DFT results

formula; symmetry; theory; total magnetic moment [μB per formula unit]
Be4Ti5B8O26; I-4, No. 82; r2SCAN+U; 0.00